Compound; Symmetry; Theory; Result
Ag2MoI4O14; C2/c; r2SCAN+SOC; "spin-orbit-induced spin splitting in the valence band 0.00 meV; valence-band spin-splitting strength αv 0.00 eV Å; SOC-induced conduction-band spin splitting 0.00 meV; spin-splitting parameter α of the conduction band 0.00 eV Å"
KLi2AgI4; I-42m; r2SCAN+SOC; "spin-orbit-induced spin splitting in the valence band 34 meV; SOC-induced conduction-band spin splitting 0.00 meV"